With r2SCAN meta-GGA, we obtain for Cd2OBrF (C2/m) a nearest neighbours (Cd–O) of 2.13 Å, a nearest neighbours (Cd–F) of 2.26 Å and a nearest neighbours (Cd–Br) of 2.83 Å.